At the hybrid DFT (HSE06) level, the (1 0 1) surface of Zn2CaSrF8 (#82) (outermost layer CaF, subsurface F, from the bulk band edges) shows a surface electron affinity of 1.0 eV.

At the DFT (r2SCAN) level, ThGeS (#139) shows a total magnetic moment per atom of 0.0 μ_B/atom.

At the r²SCAN+rVV10 level, ThSrNa2S4 (#10) shows a ⟨q_Bader⟩(Na) of 0.87 e, a ⟨q_Bader⟩(Sr) of 1.51 e, a ⟨q_Bader⟩(Th) of 2.36 e and a ⟨q_Bader⟩(S) of -1.40 e.

At the DFT (r2SCAN) level, YZrPb (P4/nmm) shows a cell volume per atom of 27 Å³/atom.

At the DFT (r2SCAN) level, TcW5As12 (#2) shows a bulk modulus K of 156 GPa.

According to r²SCAN+rVV10 and r²SCAN, SnHPO3 (#9) (remark: signs depend on the cell's orientation) has an e11 of 0.38 C m⁻², an e12 of -0.01 C m⁻², an e13 of 0.26 C m⁻², an e15 of 0.01 C m⁻², an e24 of 0.21 C m⁻² and an e26 of -0.38 C m⁻².

According to DFT (r2SCAN), CuBa2Si2O7 (#113) has a total magnetic moment per atom of 0.0 μ_B/atom.

According to DFT (r2SCAN), Ag3Pd4Sb (#139) has a Pd-4d N(EF) per eV per Pd atom of 0.26, an Ag-4d N(EF) per eV per Ag atom of 0.055, a Sb-5s N(EF) per eV per Sb atom of 0.083 and a Sb-5p N(EF) per eV per Sb atom of 0.54.

At the hybrid DFT (HSE06) level, a (100) slab of Sn6Au2Pd (about 10 Å thick (on the ordered crystal's own axes), with Ge for the outermost Sn) (remark: doubtful) shows a D(E) averaged from about 0.2 eV below to about 0.2 eV above EF of 0.459 states/eV per atom.

According to DFT (r2SCAN), Zr2CBi (#166) has a volume-normalized absorption cross section of a small nanosphere in water (400–700 nm) of 17 μm²/μm³ and a volume-normalized absorption cross section of a small nanosphere in water (700–1350 nm) of 6.1 μm²/μm³.

According to DFT (r2SCAN), LaNiIO6 (P312) has a largest local moment of 1.65 μ_B, a volume magnetization μ0M of 0.00 T and an energy of the lowest non-ferromagnetic order relative to the ferromagnetic state of -1 meV per magnetic atom.

At the r²SCAN with HSE06 band edges level, N on P's site in CdP4 (P21/c) (site 4e at 0.26 0.21 0.75, in the growth that favours it most) shows a ΔHf (EF = E_VBM + Eg/2) of 1.29 eV.

According to hybrid DFT (HSE06), the P_Si–V_O center in hafnon (HfSiO4) has a metastable (2+/3+) charge transition level above the VBM of 3.01 eV, a metastable (2+/3+) charge transition level below the CBM of 4.23 eV, a metastable (1+/2+) charge transition level above the VBM of 1.68 eV, a metastable (1+/2+) charge transition level below the CBM of 5.56 eV, a metastable (0/1+) charge transition level above the VBM of 5.84 eV and a metastable (0/1+) charge transition level below the CBM of 1.40 eV.

At the r²SCAN+rVV10 level, ZrAg3CsTe4 (#11) shows a calculated VBM–CBM gap of 1.4 eV.

According to HSE06 + spin-orbit coupling, holes in NaAlSe2 (I4/mcm) has a S (300 K, doping 1e+18 cm⁻³) of 595 μV/K, a S (300 K, doping 1e+19 cm⁻³) of 399 μV/K, a S (300 K, doping 1e+20 cm⁻³) of 218 μV/K and a S (300 K, doping 1e+21 cm⁻³) of 73 μV/K.

According to DFT (r2SCAN), Ga2NiNb6 (#189) has a Nb 4d orbital occupancy per atom of 4.2, an occupied Nb 4d band center relative to the Fermi level of -1.95 eV, a Ni 3d orbital occupancy per atom of 8.6, an occupied Ni 3d band center relative to the Fermi level of -3.03 eV, a Ga 4s orbital occupancy per atom of 1.1 and an occupied Ga 4s band center relative to the Fermi level of -6.90 eV.